BLYP run on Sc3CoIn2 (space group P4/mmm) finished: cell volume V = 126.5 Å³, number of formula units Z = 1, volume per atom = 21.08 Å³
HSE06 hybrid DFT run on In₃CuP₂Te₂ (space group #115) finished: cell volume V (8 atoms) = 223.9 Å³, volume per atom = 27.99 Å³
r2SCAN+rVV10 run on Ta2Ru4CdGe (space group I41/amd) finished: cell volume V (32 atoms) = 479.0 Å³
PET-MAD-S 1.6 (machine-learned potential) run on Zn₄Cd₂Se₄STe (space group #1) finished: cell volume V (Z = 1) = 299.9 Å³
DFT (PBE) run on antiperovskite SnCa₃O finished: cell volume V (Z = 1) = 113.5 Å³
optPBE-vdW run on Zn₄MgS₃Se₂ (space group #44) finished: cell volume V = 446.4 Å³, number of formula units Z = 2
r2SCAN meta-GGA run on ScAlN2 (space group P4/mmm) finished: cell volume V = 40.23 Å³, number of atoms in the cell = 4, volume per atom = 10.06 Å³
GAM run on Ba₂Mg₄SbAsBi₂ (space group #8) finished: cell volume V = 683.8 Å³, number of formula units Z = 2, volume per atom = 34.19 Å³